DFT results

A neutral Zn vacancy (next to 1 S and 3 Se) in Cd5Zn2S6Se (R3m) (42-atom cell, from the pure elements) was studied in DFT (LDA) (remark: doubtful: it includes the strain energy of another functional's geometry), where its formation enthalpy equals 3.8 eV.

Within DFT-r2SCAN, a neutral O vacancy in HgCd5O6 (#12) (8j site at (0.25, 0.33, 0.75), O-rich conditions) is found to have a formation enthalpy of 2.1 eV.

Within DFT-HSE06, a neutral Ag-on-Ba antisite in Ba2AgAuSb2 (#187) (24-atom supercell, elemental reference states) (remark: doubtful: it includes the strain energy of another functional's geometry) is found to have a formation enthalpy of 3.8 eV.

A neutral Cu-on-Co antisite (site 2 of 2) in Co2NiCu5 (#25) (32-atom supercell, elemental reference states) was studied in r2SCAN+rVV10, where its formation enthalpy equals 0.0 eV.

Within DFT-r2SCAN, a neutral Ag vacancy in AgTaS3 (#63) (silver chemical potential at its upper limit) is found to have a formation enthalpy of 0.6 eV.

A neutral Rh-on-W antisite in WMoRh2Co4 (#38) (32-atom supercell, elemental reference states) was studied in DFT-r2SCAN, where its formation enthalpy equals 0.6 eV.

A neutral Sr vacancy in Sr3Si2As4 (#15) (lattice site 4e, (x, y, z) = (0, 0.81, 0.25), at the Sr-rich chemical potential) was studied in r2SCAN+rVV10, where its formation enthalpy equals 5.3 eV.

Within r2SCAN+rVV10, a neutral Se vacancy in Al2TeSe4 (#87) (selenium chemical potential at its upper limit) is found to have a formation enthalpy of 2.1 eV.

A neutral O vacancy in Gd2Mo4O15 (#2) (Wyckoff 2i, x = 0.11, y = 0.88, z = 0.17, oxygen-rich growth) was studied in DFT-r2SCAN, where its formation enthalpy equals 3.2 eV.

Within DFT-r2SCAN, a neutral Al vacancy in D022 TaAl3 (2b site (0, 0, 0.5), under Al-rich conditions) is found to have a formation enthalpy of 2.0 eV.

A neutral Mo-on-W antisite in VWMoRu (#216) (32-atom supercell, elemental reference states) was studied in DFT (LDA) (remark: doubtful: it includes the strain energy of another functional's geometry), where its formation enthalpy equals 0.1 eV.

A neutral Ti vacancy in Ti2FeIr2CuAl2 (P-4m2) (32-atom cell, from the pure elements) was studied in DFT-r2SCAN, where its formation enthalpy equals 3.2 eV.

Within r2SCAN+rVV10, a neutral Hf vacancy in Hf2Fe3Sn (#194) (36-atom supercell, elemental reference states) (remark: doubtful: it includes the strain energy of another functional's geometry) is found to have a formation enthalpy of 3.4 eV.

Within PET-OMat-S (machine-learned potential), a neutral Te vacancy in La3Bi2Te (P-3m1) (24-atom cell, from the pure elements) is found to have a formation enthalpy of 4.2 eV.

Within r2SCAN+SOC, the neutral F interstitial in Zn5SSe3Te (#8) (30-atom supercell, elemental reference states) (remark: doubtful: it includes the strain energy of another functional's geometry) is found to have a formation enthalpy of -2.2 eV.

A neutral Al vacancy in D019 YAl3 (aluminum chemical potential at its upper limit) was studied in DFT-r2SCAN, where its formation enthalpy equals 1.7 eV.

Within MACE-MPA-0 (machine-learned potential), a neutral Ne interstitial in Sc5Pd4Ge6 (C2/m) (30-atom cell, from the pure elements) is found to have a formation enthalpy of 0.2 eV.

Within DFT-r2SCAN, a neutral Al vacancy in Zr3Al3C5 (#194) (4f (1/3, 2/3, z) with z = 0.18, Al-rich chemical potentials) is found to have a formation enthalpy of 3.1 eV.

Within HSE06+D3(BJ), a neutral Sn vacancy in MgSn2O3 (#59) (24-atom supercell, elemental reference states) (remark: doubtful: it includes the strain energy of another functional's geometry) is found to have a formation enthalpy of 2.4 eV.

Within DFT-r2SCAN, a neutral Sr vacancy in Sr(SCN)2 (#15) (strontium chemical potential at its upper limit) is found to have a formation enthalpy of 9.0 eV.

Neutral interstitial P in stillwellite-type PbBPO5 (24-atom supercell, elemental reference states) was studied in MACE-MPA-0 (machine-learned potential), where its formation enthalpy equals 3.6 eV.

Within DFT-PBEsol, a neutral Hf-on-Zr antisite in HfZr2TiSi8 (#38) (36-atom supercell, elemental reference states) is found to have a formation enthalpy of 0.3 eV.

A neutral In vacancy in Zr5Rh2In4 (Pbam) (site 4h at 0.2 0.57 0.5, In-rich) was studied in DFT-r2SCAN (remark: ends as Rh on In's site beside a vacancy of Rh), where its formation enthalpy equals 2.4 eV.

Within DFT-r2SCAN, a neutral P vacancy in V5B2P (I4/mcm) (32-atom cell, from the pure elements) is found to have a formation enthalpy of 6.2 eV.

Within DFT-PBEsol, a neutral S vacancy (site 3 of 3) in Cd6S5Se (R3) (24-atom cell, from the pure elements) is found to have a formation enthalpy of 2.9 eV.

A neutral S vacancy in joegoldsteinite (MnCr2S4) (sulfur chemical potential at its upper limit) was studied in DFT-r2SCAN, where its formation enthalpy equals 3.9 eV.

Within PET-OMat-S (machine-learned potential), a neutral Sb vacancy in Ni2AuInSb (P3m1) (45-atom cell, from the pure elements) is found to have a formation enthalpy of 1.9 eV.

Within DFT-HSE06, a neutral Pt-on-Sn antisite in Pt2GeSn (Pmmn) (32-atom cell, from the pure elements) (remark: doubtful: it includes the strain energy of another functional's geometry) is found to have a formation enthalpy of 1.5 eV.

A neutral Y vacancy (site 2 of 3) in Y5RhAu4 (#123) (40-atom supercell, elemental reference states) was studied in DFT-PBEsol (remark: doubtful), where its formation enthalpy equals 2.4 eV.

Within PET-OMAD-S (machine-learned potential), a neutral Pt vacancy in Pt2Pd5 (C2/m) (28-atom cell, Pd-rich) is found to have a formation enthalpy of 1.4 eV.

Within optB88-vdW, neutral interstitial Ga in BaGa (#194) (Ba-rich limit, 24-atom supercell) (remark: doubtful: it includes the strain energy of another functional's geometry) is found to have a formation enthalpy of 0.7 eV.

Within PET-OMat-S (machine-learned potential), a neutral Se vacancy (next to 1 Hf and 2 Zr) in HfZr3S4Se4 (#156) (36-atom supercell, elemental reference states) (remark: doubtful: it includes the strain energy of another functional's geometry) is found to have a formation enthalpy of 2.1 eV.